Computed values

At the DFT-r2SCAN level, tetragonal CeRuIn₅ (P4/mmm) shows an electrons per atom (filled shells, Ce 5d) of 2.6, a band centre from the Fermi level (filled shells, Ce 5d) of -2.24 eV, an electrons per atom (filled shells, Ce 4f) of 1.1, a band centre from the Fermi level (filled shells, Ce 4f) of -0.47 eV, an electrons per atom (filled shells, Ru 4d) of 7.6 and a band centre from the Fermi level (filled shells, Ru 4d) of -1.73 eV.

At the DFT-r2SCAN level, tetragonal CuAgZn (P4/nmm) shows a states at the Fermi level per eV per atom of its element (Cu 3d) of 0.077, a states at the Fermi level per eV per atom of its element (Ag 4d) of 0.036 and a states at the Fermi level per eV per atom of its element (Zn 3d) of 0.006.